Simulation summary

Mg2In3VS8 [R-3m] by DFT (r2SCAN) → shear modulus 28.3 GPa, Young's modulus 75.3 GPa, Poisson ratio 0.33, density 3.82 g/cm³, hydrostatic bulk modulus 75.0 GPa, universal anisotropy index 0.96
PtCoCa2N [P4/mmm] by DFT (r2SCAN) → shear modulus 49.0 GPa, Young's modulus 125 GPa, Poisson ratio 0.27, density 6.63 g/cm³, hydrostatic bulk modulus 87.1 GPa, universal anisotropy index 1.1
Rb2US3 [C2/m] by r²SCAN+rVV10 → shear modulus 20.3 GPa, Young's modulus 51.7 GPa, Poisson ratio 0.27, density 4.73 g/cm³, hydrostatic bulk modulus 37.6 GPa, universal anisotropy index 0.80
Ga3Rh4Sc [R-3m] by DFT (r2SCAN) → shear modulus 81.1 GPa, Young's modulus 214 GPa, Poisson ratio 0.32, density 9.77 g/cm³, hydrostatic bulk modulus 195 GPa, universal anisotropy index 0.05
Zr3SiN [Cmcm] by DFT (r2SCAN) → shear modulus 103 GPa, Young's modulus 258 GPa, Poisson ratio 0.25, density 6.31 g/cm³, hydrostatic bulk modulus 169 GPa, universal anisotropy index 0.36
Mn5Sr5O13 [P4/m] by r²SCAN+U → shear modulus 86 GPa, Young's modulus 213 GPa
triplite-type LiFeSO4F by r²SCAN+U → shear modulus 35 GPa, Young's modulus 92 GPa
FeMo4W [P4/mmm] by DFT (r2SCAN) → shear modulus 118 GPa, Young's modulus 307 GPa
AlCu2Li [Fm-3m] by DFT (r2SCAN) → shear modulus 49 GPa, Young's modulus 127 GPa
Ba8In2Ga [P-1] by DFT (r2SCAN) → shear modulus 7 GPa, Young's modulus 19 GPa
PdBaSb2 [Cmcm] by r²SCAN+rVV10 → shear modulus 28 GPa, Young's modulus 72 GPa
Ba5Pt2Sn [I4/mcm] by DFT (r2SCAN) → shear modulus 10.7 GPa, Young's modulus 28.4 GPa, Poisson ratio 0.33, density 6.71 g/cm³, hydrostatic bulk modulus 27.9 GPa, universal anisotropy index 0.55
GaNbO4 [C2/m] by DFT (r2SCAN) → shear modulus 67.3 GPa, Young's modulus 180 GPa, Poisson ratio 0.34, density 5.04 g/cm³, hydrostatic bulk modulus 188 GPa, universal anisotropy index 0.35
Ga4Nb2La [I4/mmm] by DFT (r2SCAN) → shear modulus 55.5 GPa, Young's modulus 144 GPa, Poisson ratio 0.29, density 7.57 g/cm³, hydrostatic bulk modulus 116 GPa, universal anisotropy index 0.88
Mn8WNb3 [P3m1] by DFT (r2SCAN) → shear modulus 105 GPa, Young's modulus 244 GPa, Poisson ratio 0.16, density 8.69 g/cm³, hydrostatic bulk modulus 120 GPa, universal anisotropy index 0.03
B20 AlPt by DFT (r2SCAN) → shear modulus 83 GPa, Young's modulus 219 GPa
Sc3HfCo4 [Pmmm] by DFT (r2SCAN) → shear modulus 72.3 GPa, Young's modulus 179 GPa, Poisson ratio 0.24, density 7.33 g/cm³, hydrostatic bulk modulus 115 GPa, universal anisotropy index 0.03
BeMgS2 [Pna2_1] by r²SCAN+rVV10 → shear modulus 35 GPa, Young's modulus 91 GPa
MoBaON2 [C222_1] by DFT (r2SCAN) → shear modulus 64.4 GPa, Young's modulus 163 GPa, Poisson ratio 0.27, density 6.41 g/cm³, hydrostatic bulk modulus 113 GPa, universal anisotropy index 0.34
IrV12Ge3 [Pmmm] by DFT (r2SCAN) → shear modulus 93 GPa, Young's modulus 242 GPa
Ti4MoBi2 [I4/mcm] by DFT (r2SCAN) → shear modulus 41.1 GPa, Young's modulus 105 GPa, Poisson ratio 0.28, density 8.01 g/cm³, hydrostatic bulk modulus 79.2 GPa, universal anisotropy index 0.16
CuAcOS [P4/nmm] by DFT (r2SCAN) → shear modulus 39.8 GPa, Young's modulus 103 GPa, Poisson ratio 0.30, density 7.74 g/cm³, hydrostatic bulk modulus 83.7 GPa, universal anisotropy index 0.24
Ga3Ta2Hf3 [P6_3/mcm] by DFT (r2SCAN) → shear modulus 98.7 GPa, Young's modulus 244 GPa, Poisson ratio 0.24, density 12.6 g/cm³, hydrostatic bulk modulus 155 GPa, universal anisotropy index 0.12
C14H16N2 [P2_1/c] by r²SCAN+rVV10 → shear modulus 5.5 GPa, Young's modulus 14.4 GPa, Poisson ratio 0.32, density 1.31 g/cm³, hydrostatic bulk modulus 12.6 GPa, universal anisotropy index 2.3